| Crystal | Space group | Case | Functional | Remark | Result |
|---|---|---|---|---|---|
| Ca3Zr2O7 | Cmcm | electrons | r²SCAN + SOC | - | S (600 K, doping 1e+18 cm⁻³) -583 uV/K; S (600 K, doping 1e+19 cm⁻³) -386 uV/K; S (600 K, doping 1e+20 cm⁻³) -196 uV/K; S (600 K, doping 1e+21 cm⁻³) -61 uV/K |
| Ag2HgSnTeSe3 | Cm | holes | r²SCAN + SOC | The undoped crystal's own electrons and holes change the coefficient by 10 μV/K or more up to 10¹⁹ per cm³ at 300 K, up to 10²⁰ at 600 K and up to 10²⁰ at 900 K, and the second set's often at heavier doping and lower temperature too. Those values, of which some even have their sign reversed, hang on the gap, and on giving electrons and holes the same relaxation time. r2SCAN can close a real gap. HSE06 gives these bands a gap of 0.23 eV | S (600 K, doping 1e+18 cm⁻³) -29 uV/K; S (600 K, doping 1e+19 cm⁻³) 40 uV/K; S (600 K, doping 1e+20 cm⁻³) 182 uV/K; S (600 K, doping 1e+21 cm⁻³) 96 uV/K |
| Ag₂HfB₂O₆ | C2/m, #12 | n-type carriers | r²SCAN + SOC | - | S (600 K, doping 1e+18 cm⁻³) -477 uV/K; S (600 K, doping 1e+19 cm⁻³) -282 uV/K; S (600 K, doping 1e+20 cm⁻³) -112 uV/K |
| La2Al4O9 | Pbam | holes | r²SCAN + SOC | The holes are so heavy that they may hop rather than move in bands, which the calculation assumes | S (600 K, doping 1e+18 cm⁻³) 814 uV/K; S (600 K, doping 1e+19 cm⁻³) 615 uV/K; S (600 K, doping 1e+20 cm⁻³) 417 uV/K; S (600 K, doping 1e+21 cm⁻³) 217 uV/K |
| TlLuTe2 | R-3m | electrons | HSE06 + SOC | - | S (600 K, doping 1e+18 cm⁻³) -667 uV/K; S (600 K, doping 1e+19 cm⁻³) -470 uV/K; S (600 K, doping 1e+20 cm⁻³) -275 uV/K; S (600 K, doping 1e+21 cm⁻³) -103 uV/K |
| ordered Mg₀.₅Zn₀.₅Te | Pmn2₁, #31 | mobile holes (h⁺) | HSE06 + SOC | - | S (600 K, doping 1e+18 cm⁻³) 586 uV/K; S (600 K, doping 1e+19 cm⁻³) 390 uV/K; S (600 K, doping 1e+20 cm⁻³) 204 uV/K; S (600 K, doping 1e+21 cm⁻³) 66 uV/K |
| calcium magnesium bismuth nitride (Ca₂MgBiN) | P4/mmm, #123 | mobile holes (h⁺) | HSE06 + SOC | - | S (600 K, doping 1e+18 cm⁻³) 14 uV/K; S (600 K, doping 1e+19 cm⁻³) 26 uV/K; S (600 K, doping 1e+20 cm⁻³) 65 uV/K; S (600 K, doping 1e+21 cm⁻³) 34 uV/K |
| C₇H₆CuIN₄ | C2, #5 | mobile holes (h⁺) | r²SCAN + SOC | The undoped crystal's own electrons and holes change the coefficient by 10 μV/K or more up to 10¹⁸ per cm³ at 900 K, and the second set's often at heavier doping and lower temperature too. Those values hang on the gap, and on giving electrons and holes the same relaxation time. r2SCAN usually makes a gap too narrow. HSE06 gives these bands a gap of 2.79 eV; The holes are so heavy that they may hop rather than move in bands, which the calculation assumes | S (600 K, doping 1e+18 cm⁻³) 755 uV/K; S (600 K, doping 1e+19 cm⁻³) 557 uV/K; S (600 K, doping 1e+20 cm⁻³) 358 uV/K; S (600 K, doping 1e+21 cm⁻³) 158 uV/K |
| Cd₂OSe | I-42d, #122 | mobile holes (h⁺) | HSE06 + SOC | - | S (600 K, doping 1e+18 cm⁻³) 688 uV/K; S (600 K, doping 1e+19 cm⁻³) 494 uV/K; S (600 K, doping 1e+20 cm⁻³) 301 uV/K; S (600 K, doping 1e+21 cm⁻³) 138 uV/K |
| magnesium tantalum oxide (Mg₃Ta₂O₈) | C2/c, #15 | n-type carriers | r²SCAN + SOC | The electrons are so heavy that they may hop rather than move in bands, which the calculation assumes | S (600 K, doping 1e+18 cm⁻³) -823 uV/K; S (600 K, doping 1e+19 cm⁻³) -624 uV/K; S (600 K, doping 1e+20 cm⁻³) -426 uV/K; S (600 K, doping 1e+21 cm⁻³) -228 uV/K |
| NaClO3 | P213 | electrons | r²SCAN + SOC | The electrons are so heavy that they may hop rather than move in bands, which the calculation assumes | S (600 K, doping 1e+18 cm⁻³) -860 uV/K; S (600 K, doping 1e+19 cm⁻³) -662 uV/K; S (600 K, doping 1e+20 cm⁻³) -463 uV/K; S (600 K, doping 1e+21 cm⁻³) -264 uV/K |
| B-Ta2O5 | C2/c | electrons | HSE06 + SOC | - | S (600 K, doping 1e+18 cm⁻³) -792 uV/K; S (600 K, doping 1e+19 cm⁻³) -594 uV/K; S (600 K, doping 1e+20 cm⁻³) -395 uV/K; S (600 K, doping 1e+21 cm⁻³) -200 uV/K |
| Sb₈Te₉ | R-3m, #166 | mobile holes (h⁺) | HSE06 + SOC | - | S (600 K, doping 1e+19 cm⁻³) 27 uV/K; S (600 K, doping 1e+20 cm⁻³) 86 uV/K; S (600 K, doping 1e+21 cm⁻³) 53 uV/K |
| BaSeF₆ | R-3m, #166 | mobile holes (h⁺) | r²SCAN + SOC | - | S (600 K, doping 1e+18 cm⁻³) 767 uV/K; S (600 K, doping 1e+19 cm⁻³) 568 uV/K; S (600 K, doping 1e+20 cm⁻³) 371 uV/K; S (600 K, doping 1e+21 cm⁻³) 180 uV/K |
| Ba2YInO5 | Cmc21 | holes | r²SCAN + SOC | The holes are so heavy that they may hop rather than move in bands, which the calculation assumes | S (600 K, doping 1e+18 cm⁻³) 816 uV/K; S (600 K, doping 1e+19 cm⁻³) 618 uV/K; S (600 K, doping 1e+20 cm⁻³) 421 uV/K; S (600 K, doping 1e+21 cm⁻³) 232 uV/K |
| NdOBr | P4/nmm, #129 | n-type carriers | HSE06 | - | S (600 K, doping 1e+18 cm⁻³) -693 uV/K; S (600 K, doping 1e+19 cm⁻³) -497 uV/K; S (600 K, doping 1e+20 cm⁻³) -320 uV/K; S (600 K, doping 1e+21 cm⁻³) -178 uV/K |
| ScInS2 | R-3m | holes | HSE06 + SOC | - | S (600 K, doping 1e+18 cm⁻³) 461 uV/K; S (600 K, doping 1e+19 cm⁻³) 268 uV/K; S (600 K, doping 1e+20 cm⁻³) 103 uV/K |
| SrLaAl3O7 | Cmm2 | holes | HSE06 + SOC | The holes are so heavy that they may hop rather than move in bands, which the calculation assumes | S (600 K, doping 1e+18 cm⁻³) 800 uV/K; S (600 K, doping 1e+19 cm⁻³) 602 uV/K; S (600 K, doping 1e+20 cm⁻³) 403 uV/K; S (600 K, doping 1e+21 cm⁻³) 206 uV/K |
| ordered Sn₀.₇₅Ge₀.₂₅O₂ | Immm, #71 | n-type carriers | r²SCAN + SOC | - | S (600 K, doping 1e+18 cm⁻³) -392 uV/K; S (600 K, doping 1e+19 cm⁻³) -203 uV/K; S (600 K, doping 1e+20 cm⁻³) -65 uV/K |
| TbSF | P4/nmm, #129 | mobile holes (h⁺) | r²SCAN + SOC | - | S (600 K, doping 1e+18 cm⁻³) 618 uV/K; S (600 K, doping 1e+19 cm⁻³) 421 uV/K; S (600 K, doping 1e+20 cm⁻³) 236 uV/K; S (600 K, doping 1e+21 cm⁻³) 109 uV/K |
| AgGaTeSe | Cc | electrons | HSE06 + SOC | - | S (600 K, doping 1e+18 cm⁻³) -306 uV/K; S (600 K, doping 1e+19 cm⁻³) -133 uV/K; S (600 K, doping 1e+20 cm⁻³) -42 uV/K |
| Ca₁₁Si₄O₁₈S | I4/mmm, #139 | mobile holes (h⁺) | r²SCAN + SOC | - | S (600 K, doping 1e+18 cm⁻³) 724 uV/K; S (600 K, doping 1e+19 cm⁻³) 526 uV/K; S (600 K, doping 1e+20 cm⁻³) 328 uV/K; S (600 K, doping 1e+21 cm⁻³) 132 uV/K |
| Ca₂Sr₂As₂O | I4/mmm, #139 | mobile holes (h⁺) | HSE06 + SOC | - | S (600 K, doping 1e+18 cm⁻³) 585 uV/K; S (600 K, doping 1e+19 cm⁻³) 388 uV/K; S (600 K, doping 1e+20 cm⁻³) 201 uV/K; S (600 K, doping 1e+21 cm⁻³) 72 uV/K |
| PtP₂O₇ | P2₁/c, #14 | mobile holes (h⁺) | r²SCAN + SOC | - | S (600 K, doping 1e+18 cm⁻³) 717 uV/K; S (600 K, doping 1e+19 cm⁻³) 518 uV/K; S (600 K, doping 1e+20 cm⁻³) 321 uV/K; S (600 K, doping 1e+21 cm⁻³) 126 uV/K |